{"compound": "Ni-Au-Sn compound NiAuSn8", "space_group": "No. 21", "method": "PBEsol", "unit cell volume (20 atoms) [Å³]": 470.1}
{"compound": "Pd-Co-Ni compound PdCo2Ni", "space_group": "No. 11", "method": "PET-OMat-S (machine-learned potential)", "unit cell volume (8 atoms) [Å³]": 96.50}
{"compound": "Pd-Co compound PdCo2", "space_group": "No. 164", "method": "PBEsol", "unit cell volume (3 atoms) [Å³]": 35.98}
{"compound": "In2GaAs2Sc3N8", "space_group": "Pm", "method": "PBEsol", "unit cell volume [Å³]": 224.8, "number of formula units Z": 1}
{"compound": "zirconium platinum boride Zr3PtB3", "space_group": "No. 1", "method": "r2SCAN", "unit cell volume [Å³]": 1061, "number of atoms in the cell": 77}
{"compound": "Al3PN2", "space_group": "No. 119", "method": "PET-OMat-S (machine-learned potential)", "unit cell volume (12 atoms) [Å³]": 161.0, "volume per atom [Å³]": 13.42}
{"compound": "SiCl3", "space_group": "No. 148", "method": "r²SCAN+D3(BJ)", "unit cell volume (hexagonal axes, Z = 6) [Å³]": 678.6}
{"compound": "Pt3Mn4", "space_group": "R3", "method": "HSE06", "remark": "not the ground state", "unit cell volume (hexagonal axes) [Å³]": 338.5, "number of atoms in the cell": 21}
{"compound": "Ti-Mo-Co compound TiMoCo4", "space_group": "No. 216", "method": "MACE-MPA-0 (machine-learned potential)", "unit cell volume [Å³]": 294.1, "number of atoms in the cell": 24}
{"compound": "SbB3N4", "space_group": "P-4m2", "method": "GFN1-xTB (tight binding)", "unit cell volume (Z = 1) [Å³]": 64.65}
{"compound": "Na2ZnSnSTe3", "space_group": "No. 8", "method": "r2SCAN", "unit cell volume (Z = 2) [Å³]": 524.7}
{"compound": "SbSiTe3", "space_group": "No. 148", "method": "r²SCAN+D4", "unit cell volume (hexagonal axes, 30 atoms) [Å³]": 983.1}
{"compound": "Al2CO", "space_group": "No. 122", "method": "SCAN+rVV10", "unit cell volume [Å³]": 177.1, "number of atoms in the cell": 16}
{"compound": "Pt3NiSi4", "space_group": "R3", "method": "PBE", "unit cell volume (hexagonal axes, 24 atoms) [Å³]": 347.6, "volume per atom [Å³]": 14.48}
{"compound": "Cu2SiTe2S", "space_group": "No. 36", "method": "r2SCAN", "unit cell volume (24 atoms) [Å³]": 546.7}
{"compound": "thenardite (Na2SO4)", "method": "r2SCAN", "unit cell volume [Å³]": 698.9, "number of formula units Z": 8}